{"compound": "MoSeTe", "space_group": "P-3m1", "system": "two-dimensional (2D) nanosheet, number of layers: 1", "method": "optB88-vdW", "cleaving energy [J m⁻²]": 0.38}
{"compound": "2H-SnS2", "space_group": "P-3m1", "system": "sheet, 5 layers", "method": "PBE+D3(BJ)", "cleaving energy [J m⁻²]": 0.34}
{"compound": "Sb4SeTe5", "space_group": "P2/m", "system": "two-dimensional (2D) nanosheet, number of layers: 1", "method": "MACE-MPA-0+D3(BJ) (machine-learned potential)", "cleaving energy [J m⁻²]": 0.48}
{"compound": "FeCoSeTe", "space_group": "Pmm2", "system": "two-dimensional (2D) nanosheet, 4L", "method": "rev-vdW-DF2", "remark": "doubtful", "cleaving energy [J m⁻²]": 0.45}
{"compound": "Hf2ZrSe6", "space_group": "P-31m", "system": "sheet, 2 layers", "method": "PBE+D3(BJ)", "cleaving energy [J m⁻²]": 0.45}
{"compound": "beta-zirconium nitride chloride", "system": "two-dimensional (2D) nanosheet, 2L", "method": "vdW-DF-C09", "cleaving energy [J m⁻²]": 0.31}
{"compound": "InTeI", "space_group": "P21/c", "system": "two-dimensional (2D) nanosheet, 2L", "method": "r2SCAN+D3(BJ)", "cleaving energy [J m⁻²]": 0.20}
{"compound": "Mo2SSe3", "space_group": "Cm", "system": "two-dimensional (2D) nanosheet, number of layers: 1", "method": "optB88-vdW", "cleaving energy [J m⁻²]": 0.45}
{"compound": "In2Ga4Se3S3", "space_group": "Cm", "system": "sheet, 1 layer", "method": "PBE+D3(BJ)", "cleaving energy [J m⁻²]": 0.29}
{"compound": "bulk Janus 3R-MoSSe", "system": "two-dimensional (2D) nanosheet, number of layers: 1", "method": "MACE-MPA-0+D3(BJ) (machine-learned potential)", "cleaving energy [J m⁻²]": 0.55}
{"compound": "ZrSnTe4", "space_group": "P2/m", "system": "two-dimensional (2D) nanosheet, 2L", "method": "PBE+D3(BJ)", "cleaving energy [J m⁻²]": 0.48}
{"compound": "Sc2Te3 (scandium(III) telluride)", "space_group": "R-3m", "system": "two-dimensional (2D) nanosheet, 2L", "method": "PBE+D3(BJ)", "cleaving energy [J m⁻²]": 0.45}